{"compound": "Pt(110) [Fm-3m]/MoO2(100) [P42/mnm] junction, lattice match 3", "method": "r²SCAN+rVV10", "work per unit area to separate the interface into two free surfaces [J/m2]": 1.50, "shortest interatomic distance across the interface [Å]": 1.99, "contact potential difference Φ(film) − Φ(substrate) [eV]": -0.680}
{"compound": "SrZnF4(001) [I41/a]/AlInP2(001) [P-4m2] [zincblende (100)] junction", "method": "r²SCAN+rVV10", "work per unit area to separate the interface into two free surfaces [J/m2]": 0.91, "shortest interatomic distance across the interface [Å]": 2.26, "interfacial dipole [eV]": -1.36}
{"compound": "InP(110) [F-43m]/TeO3(11-20) [R-3c] junction", "method": "r²SCAN+rVV10", "work per unit area to separate the interface into two free surfaces [J/m2]": 2.82, "shortest interatomic distance across the interface [Å]": 1.56, "interfacial dipole [eV]": -1.98}
{"compound": "Fm-3m LaS(100) on Pm-3m Sc3InN(100)", "method": "r²SCAN+rVV10", "work per unit area to separate the interface into two free surfaces [J/m2]": 1.24, "shortest interatomic distance across the interface [Å]": 2.71, "contact potential difference Φ(film) − Φ(substrate) [eV]": -1.28}
{"compound": "P63/mmc MoTe2(0001) on R-3m RbLaSe2(11-20)", "method": "r²SCAN+rVV10", "work per unit area to separate the interface into two free surfaces [J/m2]": 0.33, "shortest interatomic distance across the interface [Å]": 3.48, "interfacial dipole [eV]": 0.34}
{"compound": "SrCaSi(001) [Pnma]/Si(100) [Fd-3m] junction, lattice match 2", "method": "r²SCAN+rVV10", "work per unit area to separate the interface into two free surfaces [J/m2]": 1.96, "shortest interatomic distance across the interface [Å]": 2.38, "interfacial dipole [eV]": -2.24}
{"compound": "Pr2O2S(01-11) [P-3m1]/RbHoSe2(10-11) [R-3m] junction", "method": "r²SCAN+rVV10", "work per unit area to separate the interface into two free surfaces [J/m2]": 0.97, "shortest interatomic distance across the interface [Å]": 2.20, "interfacial dipole [eV]": 0.30}
{"compound": "SrSe(100) [Fm-3m]/Zn2SnO4(001) [Imma] [spinel (100)] junction", "method": "r²SCAN+rVV10", "work per unit area to separate the interface into two free surfaces [J/m2]": 1.17, "shortest interatomic distance across the interface [Å]": 2.39, "interfacial dipole [eV]": -0.0260}
{"compound": "Fm-3m ScS(100) on I4/mcm CuAl2(211)", "method": "r²SCAN+rVV10", "work per unit area to separate the interface into two free surfaces [J/m2]": 1.32, "shortest interatomic distance across the interface [Å]": 2.33, "contact potential difference Φ(film) − Φ(substrate) [eV]": -1.53}
{"compound": "MgS(100) [Fm-3m]/AlSb(110) [F-43m] junction", "method": "r²SCAN+rVV10", "work per unit area to separate the interface into two free surfaces [J/m2]": 0.249, "shortest interatomic distance across the interface [Å]": 2.44, "interfacial dipole [eV]": -0.647}
{"compound": "PtCoO2(01-12) [R-3m]/Co2MnAl(110) [Fm-3m] junction", "method": "r²SCAN+rVV10", "work per unit area to separate the interface into two free surfaces [J/m2]": 3.14, "shortest interatomic distance across the interface [Å]": 1.89, "contact potential difference Φ(film) − Φ(substrate) [eV]": 0.35}
{"compound": "F-43m CdS(111)A on P63/mmc Li3As(0001)", "method": "r²SCAN+rVV10", "work per unit area to separate the interface into two free surfaces [J/m2]": 1.24, "shortest interatomic distance across the interface [Å]": 2.48, "interfacial dipole [eV]": 1.13}
{"compound": "MgWO4(110) [P2/c]/ScF3(110) [Pm-3m] junction", "method": "r²SCAN+rVV10", "work per unit area to separate the interface into two free surfaces [J/m2]": 1.23, "shortest interatomic distance across the interface [Å]": 1.91, "interfacial dipole [eV]": -0.67}
{"compound": "Pnma Co2Si(100) on Fm-3m CeO2(111)", "method": "r²SCAN+rVV10", "remark": "this method failed a lab check: work of separation", "work per unit area to separate the interface into two free surfaces [J/m2]": 2.81}
{"compound": "LiO(11-20) [P63/mmc]/ZnTe(110) [F-43m] junction", "method": "r²SCAN+rVV10", "work per unit area to separate the interface into two free surfaces [J/m2]": 0.522, "shortest interatomic distance across the interface [Å]": 2.05, "interfacial dipole [eV]": -1.73}
{"compound": "film of W(110) on SrHfO3(001) (orthorhombic perovskite type)", "method": "r²SCAN+rVV10", "remark": "this method failed a lab check: a work of adhesion's change between two substrates", "reversible work per unit area to separate the interface into two free surfaces [J/m2]": 1.90, "work of adhesion Wad (at most 2γ_metal) [J/m2]": 1.90, "Young's contact angle [degrees]": 121}
{"compound": "TiRu(100) [Pm-3m]/SiSe2(010) [Ibam] junction", "method": "r²SCAN+rVV10", "remark": "this method failed a lab check: work of separation", "work per unit area to separate the interface into two free surfaces [J/m2]": 2.48}
{"compound": "HoAuSn(100) [F-43m]/CdZnTe2(100) [P-4m2] [zincblende (110)] junction", "method": "r²SCAN+rVV10", "work per unit area to separate the interface into two free surfaces [J/m2]": 0.86, "shortest interatomic distance across the interface [Å]": 2.77, "interfacial dipole [eV]": -0.86}
{"compound": "Ni(111) [Fm-3m]/NiSb(0001) [P63/mmc] junction", "method": "r²SCAN+rVV10", "work per unit area to separate the interface into two free surfaces [J/m2]": 2.53, "shortest interatomic distance across the interface [Å]": 2.35, "contact potential difference Φ(film) − Φ(substrate) [eV]": 0.440}
{"compound": "Pt(110) [Fm-3m]/CsPbCl3(100) [Pm-3m] junction, lattice match 4", "method": "r²SCAN+rVV10", "remark": "this method failed a lab check: work of separation", "work per unit area to separate the interface into two free surfaces [J/m2]": 1.12}
{"compound": "F-43m BeTe(110) on Fm-3m Mg2Sn(110)", "method": "r²SCAN+rVV10", "work per unit area to separate the interface into two free surfaces [J/m2]": 0.349, "shortest interatomic distance across the interface [Å]": 2.58, "interfacial dipole [eV]": 0.715}
{"compound": "Pa-3 CoS2(100) on Fd-3m HfMo2(100)", "method": "r²SCAN+rVV10", "work per unit area to separate the interface into two free surfaces [J/m2]": 4.06, "shortest interatomic distance across the interface [Å]": 2.32, "contact potential difference Φ(film) − Φ(substrate) [eV]": 0.89}
{"compound": "Fm-3m TiN(100) on Pm-3m Ca3PN(100)", "method": "r²SCAN+rVV10", "remark": "this method failed a lab check: work of separation", "work per unit area to separate the interface into two free surfaces [J/m2]": 1.18}
{"compound": "Fm-3m Mg2Sn(111) on Pnma SrCaGe(001)", "method": "r²SCAN+rVV10", "work per unit area to separate the interface into two free surfaces [J/m2]": 1.15, "shortest interatomic distance across the interface [Å]": 2.58, "interfacial dipole [eV]": 0.76}